First-principles data

With r2SCAN, we obtain for Sc4RuPd2In in R-3m a position of the reflectivity dip of 610 nm and a reflectance at the dip minimum of 39 %.
Calculations on Be2ScSbO6 in #148 with r²SCAN, Reuss's bound at 300 K yield a r2SCAN Reuss-averaged bulk modulus at 300 K of 184.7 GPa.
With HSE06, we obtain for La vacancy in La2MgNiO6 in R-3 (remark: further charges may be stable) an E(−3/−2) - E_VBM of 0.95 eV and an E_CBM - E(−3/−2) of 1.73 eV.
Calculations on interstitial magnesium in CsMgH3 in #166 with r²SCAN with HSE06 band edges (remark: further charges may be stable) yield an E(+1/+2) - E_VBM of 2.65 eV, an E_CBM - E(+1/+2) of 1.03 eV, an E(0/+1) - E_VBM of 3.06 eV and an E_CBM - E(0/+1) of 0.62 eV.